Computed values

With r2SCAN+U, we obtain for MgMoNbO6 in P4_2nm a site moments (Mo) of 0.55 μB.
Calculations on BaTi6O12 in P-1 with r2SCAN+U yield a nearest neighbours (Ti–O) of 1.91 Å and a nearest neighbours (Ba–O) of 2.76 Å.